Computed values

Ba$_2$O$_2$SbSe$_2$ (I4/mmm, tetragonal) was studied in r2SCAN, where its density of states at the Fermi energy equals 0.16 per eV per atom.